First-principles data

1. KLa12BiSn2O24 (R3): HSE06 hybrid DFT calculated electronic band gap Eg with SOC included 1.97 eV
2. RhIrO4 (Cmmm): r2SCAN meta-GGA calculated electronic band gap Eg with SOC included 0.00 eV
3. Mo2PdPt3 (Pmm2): r2SCAN meta-GGA calculated electronic band gap Eg with SOC included 0.00 eV
4. Cl3Pb (Pmmn): HSE06 hybrid DFT calculated electronic band gap Eg with SOC included 0.00 eV